DFT results

[DFT (r2SCAN)] KEuPd4 (F-43m), 151Eu Mössbauer spectrum: isomer shift (IS) at the Eu site relative to EuF3 = -7.5 mm/s, e²qQ for Eu = 0.00 mm/s